Calculated properties

NaBiSe2 (R-3m) by PBEsol -> lowest zone-center optical phonon frequency (negative if imaginary) 78.93 cm^-1, coefficient of linear expansion at 300 K averaged over the three principal axes 20.84 ppm/K, average Grüneisen parameter at 300 K 1.509, heat capacity C$_{p}$ at 300 K 100.00 J/(mol K), entropy (298.15 K) 172.84 J/(mol K)